{"formula": "rock-salt YSe", "sg": "Fm-3m", "xc": "DFT-PBEsol", "θD from the mean sound velocity [K]": 280.1}